Computed values

Q: What does r2SCAN+D3(BJ)-ATM give for Sr2MgZn (Fm-3m)?
A: The cell volume V is 517.8 Å³, the number of formula units Z is 4 and the volume per atom is 32.36 Å³.

Q: What does DFT (r2SCAN) give for TaCuS$_{2}$ (P6$_{3}$/mmc)?
A: The cell volume V is 122.8 Å³, the number of atoms in the cell is 8 and the volume per atom is 15.35 Å³.

Q: What does rev-vdW-DF2 give for As$_{4}$S$_{4}$TeSe (Imm2)?
A: The unit-cell volume is 537.1 Å³ and the number of atoms in the cell is 20.

Task: estimate the DFT (r2SCAN) result for VAsO4 (P213).
Answer: volume of the conventional unit cell 351.8 Å³ and number of formula units Z 4

Task: estimate the HSE06+D3 result for Sr$_{2}$NaI$_{5}$ (Pbam).
Answer: cell volume V 563.5 Å³ and number of atoms in the cell 16

Q: What does DFT (r2SCAN) give for full-Heusler HfCo$_{2}$Si?
A: The volume of the conventional unit cell is 207.4 Å³, the number of atoms in the cell is 16 and the volume per atom is 12.96 Å³.

Task: estimate the HSE06+D3(BJ) result for Ta3NbSe8 (R-3m).
Answer: unit cell volume (hexagonal axes) 743.1 Å³ and number of formula units Z 3

Task: estimate the DFT (r2SCAN) result for ThCe$_{3}$O$_{8}$ (Pm$\bar{3}$m).
Answer: unit-cell volume (Z = 1) 164.6 Å³

Task: estimate the r2SCAN+SOC result for RhMo$_{4}$V$_{5}$ (P4/mmm).
Answer: volume of the conventional unit cell (10 atoms) 141.8 Å³

Q: What does DFT (PBEsol) give for AlIn$_{2}$P$_{2}$As (P$\bar{3}$m1)?
A: The volume of the conventional unit cell (Z = 1) is 117.4 Å³.

Task: estimate the r2SCAN0 result for RbB2F7 (Cm).
Answer: unit cell volume 318.2 Å³ and number of atoms in the cell 20

Task: estimate the MACE-MPA-0 (machine-learned potential) result for Sn$_{3}$Sb$_{2}$ (Pn$\bar{3}$m).
Answer: cell volume (10 atoms) 370.7 Å³ and volume per atom 37.07 Å³